## Rb3Pu3SnSe8 [R-3m, no. 166]
r2SCAN+rVV10 results
degree of spin polarization of the current: -53 %

## Ca3Ni2Zn2P4 [P-3m1, no. 164]
r2SCAN results
degree of spin polarization of the current: -11 %